Calculated properties

According to r²SCAN, CrMn2Rh in P4/mmm has a DOS(E_F) of 0.29 per eV per atom.

At the r²SCAN level, Ce3In3Ru2 in C2/m shows a DOS(E_F) of 0.68 per eV per atom.

At the r²SCAN level, GePSc4Se2 in P2/m shows a DOS(E_F) of 0.25 per eV per atom.

According to r²SCAN, MnNbPd4 in C2/m has a DOS(E_F) of 0.52 per eV per atom.

According to r²SCAN, SrAgZn11 in C2/m has a DOS(E_F) of 0.33 per eV per atom.

At the r²SCAN level, Sc4Se2Si in Cmcm shows a DOS(E_F) of 0.63 per eV per atom.

According to r²SCAN, Al8Cu4Zr in I4/mmm has a DOS(E_F) of 0.27 per eV per atom.

At the r²SCAN level, Mg8RuSn2 in Immm shows a DOS(E_F) of 0.26 per eV per atom.

According to r²SCAN, B6Co21MnMo in F-43m has a DOS(E_F) of 0.68 per eV per atom.

At the r²SCAN level, Co2N (dicobalt nitride) in Pnnm shows a DOS(E_F) of 0.30 per eV per atom.

At the r²SCAN level, Rh4ZnIn3 in P4/mmm shows a DOS(E_F) of 0.21 per eV per atom.

According to r²SCAN, Pt4CuAl3 in I4/mmm has a DOS(E_F) of 0.19 per eV per atom.

According to r²SCAN, Au7Pd3 in C2/m has a DOS(E_F) of 0.29 per eV per atom.

According to r²SCAN, La2MgY2 in C2/m has a DOS(E_F) of 1.03 per eV per atom.

According to r²SCAN, Au3Ca3Mg in Cmcm has a DOS(E_F) of 0.54 per eV per atom.

According to r²SCAN, AgAl2Y4Zn in R-3m has a DOS(E_F) of 0.72 per eV per atom.